Ca3RuO6 (calcium ruthenium oxide) (space group No. 14) by r2SCAN → C11 199 GPa, C12 107 GPa, C13 77.4 GPa, C22 231 GPa, C23 78.6 GPa, C33 215 GPa